Calculated properties

1. KEuZnS$_{3}$ in Cmcm: r2SCAN+rVV10 total moment μ$_{tot}$ 6.0 μB per formula unit
2. Ti2AuAg in Pmm2: AM05 (remark: another spin order may be lower) net magnetic moment 1.49 μB per formula unit